Crystal; Space group; Method; Result
brannerite-type magnesium metavanadate; -; revTPSS; unit cell volume (18 atoms) 199.4 Å³
CsAgCdBr4; P21/m; r2SCAN+rVV10; unit cell volume (Z = 2) 464.7 Å³